{"compound": "beta-Ga2O3", "space_group": "C2/m", "system": "Li on Ga's site next to Sn on Ga's site", "method": "DFT-r2SCAN", "transition level above valence band (+2/+1) [eV]": -0.06, "transition level above valence band (+1/0) [eV]": 0.26, "transition level above valence band (0/-1) [eV]": 0.46}
{"compound": "HgCd3Te4 (mercury cadmium telluride)", "space_group": "No. 121", "system": "erbium replacing mercury (ErHg)", "method": "r2SCAN+rVV10 with HSE06 band edges", "remark": "4f levels left out", "transition level above valence band (+1/0) [eV]": 1.14, "transition level below conduction band (+1/0) [eV]": 0.01}
{"compound": "Ga5As3S3", "space_group": "No. 25", "system": "vacant sulfur site (VS), at (0, 0.5, 0.8) on the 1b Wyckoff position", "method": "r2SCAN with HSE06 band edges", "transition level above valence band (0/-1) [eV]": 1.43, "transition level below conduction band (0/-1) [eV]": 0.28}
{"compound": "diamond cubic Si", "space_group": "Fd-3m", "system": "Sb on Si's site", "method": "r2SCAN with HSE06 band edges", "remark": "further charges may be stable", "transition level above valence band (+1/0) [eV]": 1.12, "transition level below conduction band (+1/0) [eV]": 0.03, "experiment": "Si (Fd-3m): defect level above the valence band = 1.07 eV (for Sb, donor), defect level below the conduction band = 39 meV (for Sb, donor, Si site)"}
{"compound": "wurtzite GaN", "space_group": "P63mc", "system": "Be on Ga's site next to Mg on Ga's site", "method": "DFT-HSE06", "transition level above valence band (-1/-2) [eV]": 0.93, "transition level below conduction band (-1/-2) [eV]": 2.26}
{"compound": "AgCu2PS4", "space_group": "No. 31", "system": "sulfur interstitial (S(i))", "method": "DD-RSH-CAM", "transition level above valence band (+1/0) [eV]": 0.70, "transition level below conduction band (+1/0) [eV]": 2.16, "transition level above valence band (0/-2) [eV]": 2.43, "transition level below conduction band (0/-2) [eV]": 0.43}
{"compound": "β-Ca3Al2N4", "system": "lithium replacing calcium (LiCa), 4e (0, 0.1, 0.25)", "method": "DD-RSH-CAM", "transition level above valence band (0/-1) [eV]": 0.76, "transition level below conduction band (0/-1) [eV]": 3.74}
{"compound": "Cu3SbSe3", "space_group": "No. 62", "system": "nitrogen replacing selenium (NSe), 4c site (0.01, 0.25, 0.36)", "method": "DFT-HSE06", "transition level above valence band (0/-1) [eV]": 0.03, "transition level below conduction band (0/-1) [eV]": 1.29}